Computed values

Task: estimate the r2SCAN meta-GGA result for the Fe–Nb antisite pair in μ-Nb₆Fe₇ (charge: 0).
Answer: close anti-site pair energy 0.50 eV

Task: estimate the r2SCAN meta-GGA result for Ba and Zn on each other's sites in Ba2Zn2F9 (Pnma) (charge: 0) (remark: ends as another defect, in which an exchanged atom lies far from the site that it was given).
Answer: close anti-site pair energy 1.95 eV

Task: estimate the r2SCAN meta-GGA result for Ir and Si on each other's sites in LaIrSi3 (I4mm) (charge: 0).
Answer: close anti-site pair energy 1.43 eV

Task: estimate the r2SCAN+U result for the Fe–Sr antisite pair in Sr₂FeO₃F (P4/nmm) (charge: 0).
Answer: close anti-site pair energy 4.29 eV

Q: What does r2SCAN meta-GGA give for the Co–V antisite pair in VCoB₃ (Cmcm) (charge: 0)?
A: The close anti-site pair energy is 2.82 eV.

Q: What does r2SCAN meta-GGA give for the Si–Y antisite pair in ThSi2-type yttrium disilicide (charge: 0) (remark: ends as another defect, in which an exchanged atom lies far from the site that it was given)?
A: The close anti-site pair energy is 4.33 eV.

Task: estimate the r2SCAN+U result for the Co–V antisite pair in cobalt(II) pyrovanadate (P2₁/c) (charge: 0).
Answer: close anti-site pair energy 1.98 eV

Q: What does r2SCAN meta-GGA give for the Si–V antisite pair in VSiP (C2/m) (charge: 0)?
A: The close anti-site pair energy is 4.36 eV.

Task: estimate the r2SCAN meta-GGA result for the S–Ta antisite pair in Ta₃S₂ (Aem2) (charge: 0).
Answer: close anti-site pair energy 4.83 eV

Q: What does r2SCAN+U give for Sr and Y on each other's sites in Sr6YFe(BO3)6 (R-3) (charge: 0)?
A: The close anti-site pair energy is 0.86 eV.

Q: What does r2SCAN meta-GGA give for the Ti–V antisite pair in Ti₂V₂C₃ (C2/m) (charge: 0)?
A: The close anti-site pair energy is 0.39 eV.

Task: estimate the r2SCAN meta-GGA result for the In–Li antisite pair in Li₂Y₅In₉ (P4/nmm) (charge: 0).
Answer: close anti-site pair energy 0.93 eV